| compound | space group | case | method | result |
|---|---|---|---|---|
| CaTe₃O₈ | No. 15 | gap: HSE06, wavelength: 589, thickness: 500 | r2SCAN with independent particles and HSE06's gap | difference in optical absorption threshold between polarizations 0.23 eV; linear absorption coefficient at a wavelength of 589 nm 0.00 per μm; maximum theoretical power conversion efficiency (PCE) of a solar absorber layer 500 nm thick 0.2 %; high-frequency dielectric constant ε_∞ in the independent-particle approximation 4.41; V-number 22.4 |
| OsPdSb | No. 216 | - | DFT (PBEsol) | lowest zone-center optical phonon frequency (negative if imaginary) 168.7 cm⁻¹ |